Simulation summary

Within HSEsol, MgCd$_{3}$S$_{4}$ (P$\bar{4}$3m) is found to have a unit cell volume of 192.1 Å³, a number of formula units Z of 1 and a volume per atom of 24.01 Å³.
Within PBEsol, NaTe (C2/m) is found to have a volume of the conventional unit cell (8 atoms) of 238.5 Å³ and a volume per atom of 29.82 Å³.
Within r2SCAN, RbAsCl$_{2}$F$_{2}$ (C2) is found to have a cell volume (12 atoms) of 347.5 Å³.
Within OFR2, Ti$_{4}$Si$_{3}$GeSe$_{4}$ (I$\bar{4}$2m) is found to have a conventional cell volume (24 atoms) of 388.2 Å³ and a volume per atom of 16.18 Å³.
Within MACE-MPA-0+D3(BJ) (machine-learned potential), AlRhF$_{6}$ (R$\bar{3}$) is found to have a volume of the conventional unit cell (hexagonal axes) of 275.7 Å³ and a number of atoms in the cell of 24.
Within r2SCAN, La4Ni6Pt2SiGe7 (I-42m) is found to have a conventional cell volume (40 atoms) of 697.8 Å³.
PdSnBi$_{2}$ (Cmmm) was studied in r²SCAN+SOC, where its unit cell volume (8 atoms) equals 219.8 Å³.
CaBe$_{6}$ (Pm$\bar{3}$m) was studied in PBE, where its unit cell volume equals 117.4 Å³ and its number of formula units Z equals 1.
AgSnBi (F$\bar{4}$3m) was studied in TM, where its unit cell volume equals 318.0 Å³, its number of formula units Z equals 4 and its volume per atom equals 26.50 Å³.
Zn$_{8}$S$_{5}$Se$_{3}$ (P3m1) was studied in PET-OMat-S (machine-learned potential), where its unit-cell volume equals 343.2 Å³, its number of formula units Z equals 1 and its volume per atom equals 21.45 Å³.
ScGaN$_{2}$ (P4/mmm) was studied in PET-OMat-S (machine-learned potential), where its unit-cell volume equals 43.32 Å³, its number of formula units Z equals 1 and its volume per atom equals 10.83 Å³.
Zr$_{2}$HfSiO$_{8}$ (I$\bar{4}$) was studied in MACE-MPA-0 (machine-learned potential), where its unit cell volume equals 264.7 Å³ and its number of formula units Z equals 2.
Within HSE06, Al$_{5}$N$_{3}$As$_{2}$ (C2) is found to have a cell volume V of 284.7 Å³ and a number of formula units Z of 2.
Within r2SCAN, WIrGe (F$\bar{4}$3m) is found to have a conventional cell volume (12 atoms) of 206.8 Å³.
YSc5N6 (P2/m) was studied in PBEsol, where its cell volume V equals 140.1 Å³ and its number of formula units Z equals 1.
Ni2In-type Cu$_{2}$In was studied in WC, where its volume of the unit cell (Z = 2) equals 88.64 Å³.